We ran r²SCAN+rVV10 on La4CBiSb (Cmcm) and found that its band center ε_5p − E_F of occupied Sb states is -2.63 eV.

When Cu2ZnGeTe3S (Cm) is calculated with r²SCAN+rVV10, the band center ε_3p − E_F of occupied S states is -4.64 eV.

We ran r²SCAN+rVV10 on Y6SnBi2Te3 (C2/m) and found that its band center ε_6s − E_F of occupied Bi states is -11.47 eV, its Bi 6p orbital occupancy per atom is 3.9, its band center ε_6p − E_F of occupied Bi states is -2.88 eV, its Te 5s orbital occupancy per atom is 1.6, its band center ε_5s − E_F of occupied Te states is -12.67 eV and its Te 5p orbital occupancy per atom is 4.6.

We ran r²SCAN+rVV10 on La4SiPS2 (P2/m) and found that its band center ε_3p − E_F of occupied P states is -2.39 eV, its S 3p orbital occupancy per atom is 4.6 and its band center ε_3p − E_F of occupied S states is -4.15 eV.

We ran r²SCAN+rVV10 on AgNb2Se2S4 (C2/m) and found that its band center ε_3p − E_F of occupied S states is -3.37 eV.

When Cu2AlTeSe2 (Cmc21) is calculated with r2SCAN, the band center ε_5p − E_F of occupied Te states is -2.89 eV, the Se 4p orbital occupancy per atom is 4.8 and the band center ε_4p − E_F of occupied Se states is -3.32 eV.

We ran r2SCAN on CuGaCrSe4 (P4122) and found that its band center ε_3d − E_F of occupied Cr states is -1.98 eV, its Se 4p orbital occupancy per atom is 4.5 and its band center ε_4p − E_F of occupied Se states is -2.78 eV.

When Sr3La4Te8 (C2/m) is calculated with r²SCAN+rVV10, the band center ε_5p − E_F of occupied Te states is -3.38 eV.

When CeCuAsH (P-3m1) is calculated with r2SCAN, the band center ε_4s − E_F of occupied As states is -11.33 eV, the As 4p orbital occupancy per atom is 3.9, the band center ε_4p − E_F of occupied As states is -3.21 eV, the H 1s orbital occupancy per atom is 1.2 and the band center ε_1s − E_F of occupied H states is -5.17 eV.

We ran r²SCAN+rVV10 on Bi2SbTe3 (P-3m1) and found that its band center ε_5p − E_F of occupied Sb states is -3.09 eV, its Te 5s orbital occupancy per atom is 1.9, its band center ε_5s − E_F of occupied Te states is -11.53 eV, its Te 5p orbital occupancy per atom is 4.3 and its band center ε_5p − E_F of occupied Te states is -3.07 eV.

When Ag2InS3 (Fdd2) is calculated with r2SCAN, the band center ε_3p − E_F of occupied S states is -2.84 eV.

We ran r2SCAN on Cu2NiSiS4 (Fmm2) and found that its band center ε_3p − E_F of occupied S states is -4.48 eV.

When GeAs (R3m) is calculated with r²SCAN+rVV10, the band center ε_4p − E_F of occupied As states is -3.72 eV.

When Hg2Ga2Br7 (Cm) is calculated with r²SCAN+rVV10, the band center ε_4p − E_F of occupied Br states is -3.29 eV.

When Y6SiP2Te3 (C2/m) is calculated with r²SCAN+rVV10, the band center ε_5s − E_F of occupied Te states is -12.28 eV, the Te 5p orbital occupancy per atom is 4.6 and the band center ε_5p − E_F of occupied Te states is -3.90 eV.

When TiSnS2 (R-3m) is calculated with r2SCAN, the band center ε_3p − E_F of occupied S states is -4.02 eV.

When Ag3Mg4F12 (Im-3) is calculated with r2SCAN, the band center ε_4d − E_F of occupied Ag states is -1.65 eV, the F 2p orbital occupancy per atom is 5.8 and the band center ε_2p − E_F of occupied F states is -3.84 eV.

We ran r2SCAN on InRh4S8 (F-43m) and found that its band center ε_3p − E_F of occupied S states is -3.31 eV.

We ran r²SCAN+rVV10 on Ca5PuTe6 (C2/m) and found that its band center ε_5p − E_F of occupied Te states is -3.65 eV.

We ran r2SCAN on LaMn4S8 (R-3m) and found that its band center ε_3p − E_F of occupied S states is -3.50 eV.

When Rb3U3TiS8 (R-3m) is calculated with r²SCAN+rVV10, the band center ε_3d − E_F of occupied Ti states is -2.15 eV, the S 3p orbital occupancy per atom is 4.7 and the band center ε_3p − E_F of occupied S states is -3.65 eV.

We ran r²SCAN+rVV10 on Y2ZnBi4 (P-4m2) and found that its band center ε_6p − E_F of occupied Bi states is -2.74 eV.

We ran r2SCAN on Y2MnNi3P4 (P-4m2) and found that its band center ε_3p − E_F of occupied P states is -4.85 eV.

When HfZr3In2C2 (P3m1) is calculated with r2SCAN, the band center ε_5p − E_F of occupied In states is -2.24 eV, the C 2p orbital occupancy per atom is 3.3 and the band center ε_2p − E_F of occupied C states is -3.29 eV.